DFT results

intermetallic Ta8Nb2CrMo (I4/mmm, tetragonal) by r2SCAN meta-GGA → unit cell volume 415.2 Å³, number of formula units Z 2, volume per atom 17.30 Å³
titanium manganese ruthenium silicide TiMnRu2Si2 (P-3m1, trigonal) by DFT (PBEsol) → unit cell volume (6 atoms) 74.04 Å³
half-Heusler BiNiLu (F-43m, cubic) by SevenNet-l3i5 (machine-learned potential) → unit cell volume (12 atoms) 262.7 Å³
In5Ge3 (P3m1) by r2SCAN meta-GGA → unit cell volume (80 atoms) 2084 Å³, volume per atom 26.05 Å³
Zr6CN4O (C2) by DFT (PBEsol) → unit cell volume 287.6 Å³, number of formula units Z 2
intermetallic ZrNbSn (I4/mmm, tetragonal) by HSE06 hybrid DFT → unit cell volume (Z = 4) 252.4 Å³
Hg2ZnCdSe3Te (Cm, monoclinic) by HSE06 hybrid DFT → unit cell volume 466.6 Å³, number of formula units Z 2
AlSiCN (P3m1, trigonal) by r2SCAN meta-GGA → unit cell volume (4 atoms) 41.48 Å³
CsCl-type RuSi by SCAN → unit cell volume 24.32 Å³, number of formula units Z 1
intermetallic Ag7In (Fm-3m, cubic) by vdW-DF-C09 → unit cell volume 551.1 Å³, number of atoms in the cell 32
gallium titanium oxide GaTi3O6 (Cmmm, orthorhombic) by r²SCAN+U → unit cell volume 1005 Å³, number of atoms in the cell 80, volume per atom 12.56 Å³
ZnGeP2 (P-4m2, tetragonal) by PET-OMat-S (machine-learned potential) → unit cell volume (4 atoms) 81.90 Å³
intermetallic Fe5Ir (Cmmm, orthorhombic) by PET-OMat-S (machine-learned potential) → unit cell volume 148.4 Å³, number of atoms in the cell 12, volume per atom 12.36 Å³
NaBTiO4 (I-4, tetragonal) by HSE06 hybrid DFT → unit cell volume 177.4 Å³, number of atoms in the cell 14
Sc6MgSn (P4/mmm) by r2SCAN meta-GGA → unit cell volume (8 atoms) 189.0 Å³
GaAlO3 (R3c) by DFT (PBEsol) → unit cell volume (hexagonal axes) 272.2 Å³, number of atoms in the cell 30